First-principles data

beta-Si₃N₄, applied [0001]–[11̄00] shear of +2.25% by HSE06+BSE → binding energy of the first direct exciton 0.440 eV, refractive index at 589 nm including excitonic effects 2.058; vs experimental value: unstrained Si3N4 (β, P63/m): refractive index 2.05 (at 589 nm, in the basal plane); unstrained Si3N4 (γ, spinel, Fd-3m): exciton binding energy 0.65 eV (approximate)
orthorhombic AlNbO₄ (Cmmm) by HSE06+BSE → binding energy of the first direct exciton 0.557 eV
rhombohedral SrMg₂P₂O₈ (R3m) by HSE06+BSE → binding energy of the first direct exciton 0.706 eV, refractive index at 589 nm including excitonic effects 1.810
monoclinic NaC₂O₂ (C2/m) by HSE06+BSE → binding energy of the first direct exciton 2.868 eV